Simulation summary

According to r2SCAN, TiVAs₂ (P3̄m1) has a shear modulus of 65.9 GPa, a Young's modulus of 164 GPa, a Poisson ratio of 0.24, a density of 5.98 g/cm³, a hydrostatic bulk modulus of 103 GPa and a universal anisotropy index of 1.7.